Crystal	Symmetry	Functional	Magnetic moment [μB per formula unit]
Hf5Nb3Te4	P4mm	r²SCAN+rVV10	0.00